zinc-blende CdS (space group F-43m) | r2SCAN meta-GGA | DOS effective mass m_d* of the conduction band 0.16 m_e | electron effective density of states (Nc) at room temperature 1.6e+18 cm^-3 | hole effective mass 0.88 m_e | m_dh* 2.4 m_e | effective density of states in the valence band at room temperature 9.1e+19 cm^-3 | valence-band separation E_v1 − E_v2 0.00 eV [lab value: CdS (P63mc): hole mass = 0.8 m_e (300 K)]
triclinic NaFeHfS3 (space group P-1) | r2SCAN meta-GGA | DOS effective mass m_d* of the conduction band 2.1 m_e | electron effective density of states (Nc) at room temperature 7.9e+19 cm^-3 | energy distance to the next-lowest conduction band with the same spin orientation 0.16 eV | hole effective mass 2.9 m_e | m_dh* 4.7 m_e | effective density of states in the valence band at room temperature 2.6e+20 cm^-3
orthorhombic zinc metasilicate (space group Pbca) | r2SCAN meta-GGA | DOS effective mass m_d* of the conduction band 0.43 m_e | electron effective density of states (Nc) at room temperature 7e+18 cm^-3 | E_CB2 − E_CB1 0.43 eV | hole effective mass 5.7 m_e | m_dh* 7.3 m_e | effective density of states in the valence band at room temperature 5e+20 cm^-3
monoclinic Rb2SmAcSe4 (space group P2/m) | r2SCAN+rVV10 | DOS effective mass m_d* of the conduction band 0.83 m_e | electron effective density of states (Nc) at room temperature 1.9e+19 cm^-3 | E_CB2 − E_CB1 0.07 eV | hole effective mass 0.97 m_e | m_dh* 1.4 m_e | effective density of states in the valence band at room temperature 4.1e+19 cm^-3
RbNaMo3O10 (space group Pnma) | r2SCAN meta-GGA | DOS effective mass m_d* of the conduction band 12 m_e | electron effective density of states (Nc) at room temperature 1e+21 cm^-3 | E_CB2 − E_CB1 0.00 eV | hole effective mass 7.8 m_e | m_dh* 7.8 m_e | effective density of states in the valence band at room temperature 5.5e+20 cm^-3
orthorhombic RaYCuSe3 (space group Cmcm) | r2SCAN+rVV10 | DOS effective mass m_d* of the conduction band 0.58 m_e | electron effective density of states (Nc) at room temperature 1.1e+19 cm^-3 | E_CB2 − E_CB1 0.47 eV | hole effective mass 0.75 m_e | m_dh* 0.84 m_e | effective density of states in the valence band at room temperature 1.9e+19 cm^-3
monoclinic Rb2LaUTe4 (space group P2/m) | r2SCAN+rVV10 | DOS effective mass m_d* of the conduction band 0.50 m_e | electron effective density of states (Nc) at room temperature 8.8e+18 cm^-3 | energy distance to the next-lowest conduction band with the same spin orientation 0.02 eV | energy of the opposite-spin conduction band minimum above the CBM 0.21 eV | hole effective mass 4.6 m_e | m_dh* 3.0 m_e
CaPtO3 (space group P6322) | r2SCAN meta-GGA | DOS effective mass m_d* of the conduction band 13 m_e | electron effective density of states (Nc) at room temperature 1.2e+21 cm^-3 | E_CB2 − E_CB1 0.00 eV | hole effective mass 3.2 m_e | m_dh* 9.7 m_e | effective density of states in the valence band at room temperature 7.6e+20 cm^-3
rhombohedral K3Tl3VBr8 (space group R-3m) | r2SCAN+U+rVV10 | DOS effective mass m_d* of the conduction band 2.8 m_e | electron effective density of states (Nc) at room temperature 1.2e+20 cm^-3 | energy distance to the next-lowest conduction band with the same spin orientation 0.25 eV | energy of the opposite-spin conduction band minimum above the CBM 0.18 eV | hole effective mass 4.3 m_e | m_dh* 7.4 m_e
HgSnBrCl (space group Pm) | r2SCAN+rVV10 | DOS effective mass m_d* of the conduction band 0.72 m_e | electron effective density of states (Nc) at room temperature 1.5e+19 cm^-3 | E_CB2 − E_CB1 1.14 eV | hole effective mass 0.84 m_e | m_dh* 1.6 m_e | effective density of states in the valence band at room temperature 5e+19 cm^-3
rhombohedral Li4GaRh3O8 (space group R-3m) | r2SCAN meta-GGA | DOS effective mass m_d* of the conduction band 2.6 m_e | electron effective density of states (Nc) at room temperature 1e+20 cm^-3 | E_CB2 − E_CB1 0.19 eV | hole effective mass 2.7 m_e | m_dh* 5.8 m_e | effective density of states in the valence band at room temperature 3.5e+20 cm^-3
monoclinic Rb3GdI4Br2 (space group C2) | r2SCAN+rVV10 | DOS effective mass m_d* of the conduction band 25 m_e | electron effective density of states (Nc) at room temperature 3.1e+21 cm^-3 | energy distance to the next-lowest conduction band with the same spin orientation 0.04 eV | energy of the opposite-spin conduction band minimum above the CBM 1.00 eV | hole effective mass 5.2 m_e | m_dh* 5.4 m_e
monoclinic K2Cd2TeO6 (space group C2/m) | r2SCAN meta-GGA | DOS effective mass m_d* of the conduction band 0.40 m_e | electron effective density of states (Nc) at room temperature 6.3e+18 cm^-3 | E_CB2 − E_CB1 3.32 eV | hole effective mass 8.5 m_e | m_dh* 14 m_e | effective density of states in the valence band at room temperature 1.3e+21 cm^-3
monoclinic Li2CoMn(PO4)2 (space group P2_1/m) | r2SCAN+U | DOS effective mass m_d* of the conduction band 16 m_e | electron effective density of states (Nc) at room temperature 1.6e+21 cm^-3 | energy distance to the next-lowest conduction band with the same spin orientation 0.44 eV | hole effective mass 26 m_e | m_dh* 14 m_e | effective density of states in the valence band at room temperature 1.3e+21 cm^-3
triclinic C14H14N4O6 (space group P-1) | r2SCAN+rVV10 | DOS effective mass m_d* of the conduction band 4.6 m_e | electron effective density of states (Nc) at room temperature 2.5e+20 cm^-3 | E_CB2 − E_CB1 0.10 eV | m_dh* 20 m_e | effective density of states in the valence band at room temperature 2.2e+21 cm^-3 | valence-band separation E_v1 − E_v2 0.38 eV
monoclinic Ba3Ta2Se8 (space group P2) | r2SCAN+rVV10 | DOS effective mass m_d* of the conduction band 0.47 m_e | electron effective density of states (Nc) at room temperature 8.2e+18 cm^-3 | E_CB2 − E_CB1 0.36 eV | hole effective mass 0.86 m_e | m_dh* 0.87 m_e | effective density of states in the valence band at room temperature 2e+19 cm^-3
rhombohedral K4CaBr6 (space group R-3c) | r2SCAN+rVV10 | DOS effective mass m_d* of the conduction band 0.38 m_e | electron effective density of states (Nc) at room temperature 5.9e+18 cm^-3 | E_CB2 − E_CB1 0.96 eV | hole effective mass 7.4 m_e | m_dh* 15 m_e | effective density of states in the valence band at room temperature 1.4e+21 cm^-3
Al2O3 (space group C2/c) | r2SCAN meta-GGA | DOS effective mass m_d* of the conduction band 0.40 m_e | electron effective density of states (Nc) at room temperature 6.4e+18 cm^-3 | E_CB2 − E_CB1 1.41 eV | hole effective mass 2.5 m_e | m_dh* 4.2 m_e | effective density of states in the valence band at room temperature 2.2e+20 cm^-3
triclinic BiC3N3H6S6 (space group P-1) | r2SCAN+rVV10 | DOS effective mass m_d* of the conduction band 2.9 m_e | electron effective density of states (Nc) at room temperature 1.2e+20 cm^-3 | E_CB2 − E_CB1 0.01 eV | hole effective mass 5.4 m_e | m_dh* 6.2 m_e | effective density of states in the valence band at room temperature 3.8e+20 cm^-3
NiAlW2O8 (space group P1) | r2SCAN+U | DOS effective mass m_d* of the conduction band 10 m_e | electron effective density of states (Nc) at room temperature 8.5e+20 cm^-3 | energy distance to the next-lowest conduction band with the same spin orientation 0.01 eV | hole effective mass 16 m_e | m_dh* 14 m_e | effective density of states in the valence band at room temperature 1.3e+21 cm^-3
CoS2 (space group Pnma) | r2SCAN meta-GGA | DOS effective mass m_d* of the conduction band 3.2 m_e | electron effective density of states (Nc) at room temperature 1.4e+20 cm^-3 | E_CB2 − E_CB1 0.00 eV | hole effective mass 3.0 m_e | m_dh* 4.8 m_e | effective density of states in the valence band at room temperature 2.7e+20 cm^-3
monoclinic La2ZnNiO6 (space group C2/m) | r2SCAN+U | DOS effective mass m_d* of the conduction band 0.97 m_e | electron effective density of states (Nc) at room temperature 2.4e+19 cm^-3 | E_CB2 − E_CB1 1.45 eV | hole effective mass 1.3 m_e | m_dh* 3.8 m_e | effective density of states in the valence band at room temperature 1.8e+20 cm^-3
monoclinic KLiBaCl4 (space group P2_1/m) | r2SCAN+rVV10 | DOS effective mass m_d* of the conduction band 0.55 m_e | electron effective density of states (Nc) at room temperature 1e+19 cm^-3 | E_CB2 − E_CB1 0.67 eV | hole effective mass 1.6 m_e | m_dh* 3.8 m_e | effective density of states in the valence band at room temperature 1.9e+20 cm^-3
monoclinic K2Hg3F8 (space group C2/m) | r2SCAN meta-GGA | DOS effective mass m_d* of the conduction band 0.71 m_e | electron effective density of states (Nc) at room temperature 1.5e+19 cm^-3 | E_CB2 − E_CB1 2.48 eV | hole effective mass 6.8 m_e | m_dh* 8.2 m_e | effective density of states in the valence band at room temperature 5.8e+20 cm^-3
C8H9BO5 (space group P-1) | r2SCAN+rVV10 | DOS effective mass m_d* of the conduction band 5.7 m_e | electron effective density of states (Nc) at room temperature 3.4e+20 cm^-3 | E_CB2 − E_CB1 0.04 eV | hole effective mass 3.3 m_e | m_dh* 5.3 m_e | effective density of states in the valence band at room temperature 3e+20 cm^-3
monoclinic NiFeS4 (space group P2_1/c) | r2SCAN meta-GGA | DOS effective mass m_d* of the conduction band 1.5 m_e | electron effective density of states (Nc) at room temperature 4.5e+19 cm^-3 | energy distance to the next-lowest conduction band with the same spin orientation 0.11 eV | hole effective mass 1.4 m_e | m_dh* 1.9 m_e | effective density of states in the valence band at room temperature 6.8e+19 cm^-3
monoclinic BaZn(SeO3)2 (space group P2_1/c) | r2SCAN meta-GGA | DOS effective mass m_d* of the conduction band 4.4 m_e | electron effective density of states (Nc) at room temperature 2.3e+20 cm^-3 | E_CB2 − E_CB1 0.00 eV | hole effective mass 6.5 m_e | m_dh* 8.5 m_e | effective density of states in the valence band at room temperature 6.2e+20 cm^-3
orthorhombic Ba3In2As4 (space group Pnnm) | r2SCAN+rVV10 | DOS effective mass m_d* of the conduction band 0.13 m_e | electron effective density of states (Nc) at room temperature 1.2e+18 cm^-3 | E_CB2 − E_CB1 0.24 eV | hole effective mass 0.39 m_e | m_dh* 0.88 m_e | effective density of states in the valence band at room temperature 2.1e+19 cm^-3
orthorhombic Sr2ScInSe5 (space group Cmc2_1) | r2SCAN+rVV10 | DOS effective mass m_d* of the conduction band 0.68 m_e | electron effective density of states (Nc) at room temperature 1.4e+19 cm^-3 | E_CB2 − E_CB1 0.10 eV | hole effective mass 1.3 m_e | m_dh* 1.4 m_e | effective density of states in the valence band at room temperature 4e+19 cm^-3
LaCeTaN4 (space group Cmcm) | r2SCAN meta-GGA | DOS effective mass m_d* of the conduction band 1.1 m_e | electron effective density of states (Nc) at room temperature 3e+19 cm^-3 | E_CB2 − E_CB1 0.13 eV | hole effective mass 0.73 m_e | m_dh* 2.3 m_e | effective density of states in the valence band at room temperature 8.6e+19 cm^-3
orthorhombic K2RuONI5 (space group Pnma) | r2SCAN+rVV10 | DOS effective mass m_d* of the conduction band 1.4 m_e | electron effective density of states (Nc) at room temperature 4e+19 cm^-3 | E_CB2 − E_CB1 0.08 eV | hole effective mass 1.4 m_e | m_dh* 3.2 m_e | effective density of states in the valence band at room temperature 1.4e+20 cm^-3
monoclinic Sr2CaMgSe4 (space group P2/m) | r2SCAN+rVV10 | DOS effective mass m_d* of the conduction band 0.61 m_e | electron effective density of states (Nc) at room temperature 1.2e+19 cm^-3 | E_CB2 − E_CB1 0.08 eV | hole effective mass 0.74 m_e | m_dh* 0.76 m_e | effective density of states in the valence band at room temperature 1.7e+19 cm^-3